r²SCAN+U+rVV10 run on Ga(OH)3 [Cc] finished: conventional cell volume = 198.0 Å³, number of formula units Z = 4
DFT-PBEsol run on ZrHf2NbN4 [Cmmm] finished: volume of the unit cell (Z = 2) = 179.8 Å³
DFT-PBEsol run on SiGeC2 [P-4m2] finished: conventional cell volume (8 atoms) = 89.40 Å³, volume per atom = 11.17 Å³
DFT (r2SCAN) run on CeBeN2 [I-42d] finished: cell volume = 179.8 Å³, number of atoms in the cell = 16
PBE+U run on AgNiMo2O8 [C2/c] finished: unit cell volume = 565.4 Å³, number of formula units Z = 4, volume per atom = 11.78 Å³
PET-OMAD-S+D3(BJ) (machine-learned potential) run on Janus SnSSe finished: cell volume = 66.91 Å³, number of formula units Z = 1
DFT (LDA) run on rhombohedral Sb2Se3 [R-3m] finished: volume of the conventional unit cell (hexagonal axes) = 380.3 Å³, number of formula units Z = 3, volume per atom = 25.35 Å³
MACE-MPA-0 (machine-learned potential) run on BaOsCoO6 [P312] finished: unit cell volume (9 atoms) = 132.7 Å³, volume per atom = 14.75 Å³
DFT-PBE run on In3PAs2 [Imm2] finished: volume of the unit cell = 339.9 Å³, number of atoms in the cell = 12
GFN1-xTB (tight binding) run on NbW2Se6 [Cm] finished: volume of the unit cell = 326.1 Å³, number of formula units Z = 2, volume per atom = 18.12 Å³
DFT (r2SCAN) run on Sc2HfS5 [Cmcm] finished: unit-cell volume (Z = 4) = 757.1 Å³
DFT-PBE run on KW4P5 [P63/mmc] finished: cell volume (Z = 2) = 332.2 Å³